Simulation summary

- nevskite (bismuth monoselenide): PET-OMat-S+D3(BJ) (machine-learned potential) unit cell volume (Z = 6) 350.5 Å³
- FeGe (iron germanide) (Cmcm): r2SCAN volume of the unit cell 119.9 Å³, number of formula units Z 4
- PdGa2Al2Ge (R3m): PBEsol unit cell volume (hexagonal axes) 327.9 Å³, number of atoms in the cell 18
- ordered Si0.75Ge0.25 (P-4m2): optB88-vdW unit-cell volume (4 atoms) 84.89 Å³
- Li2BaGeS4 (I-42m): r2SCAN volume of the unit cell 362.4 Å³, number of atoms in the cell 16, volume per atom 22.65 Å³
- Li3AlGa2S6 (Cm): PBEsol cell volume V (Z = 2) 422.7 Å³
- CsKCuBrCl6 (P42/mmc): MACE-MPA-0 (machine-learned potential) volume of the unit cell (20 atoms) 640.2 Å³
- Zr5Sb4 (P63/mcm): PBEsol volume of the conventional unit cell (Z = 2) 388.4 Å³, volume per atom 21.58 Å³
- Rb2CN2 (Immm): r²SCAN+rVV10 cell volume (10 atoms) 236.6 Å³
- CrNb3S6 (P6322): r2SCAN cell volume V (Z = 2) 354.0 Å³
- Ba2Ag3In (Cm): SG4 unit cell volume 331.9 Å³, number of formula units Z 2, volume per atom 27.66 Å³
- Al3VO6 (R3): r²SCAN+U conventional cell volume (hexagonal axes, 30 atoms) 268.2 Å³
- Na5Ca4V4O17 (I-4): r²SCAN+U unit cell volume 799.8 Å³, number of atoms in the cell 60
- pyrochlore Ca2Ru2O7: r2SCAN volume of the unit cell 1060 Å³, number of formula units Z 8
- Sr2PbSnO6 (P21/c): MACE-MPA-0 (machine-learned potential) unit cell volume 290.7 Å³, number of formula units Z 2
- YAgSSe (Cmm2): r²SCAN+D3(BJ)-ATM unit cell volume (Z = 4) 365.9 Å³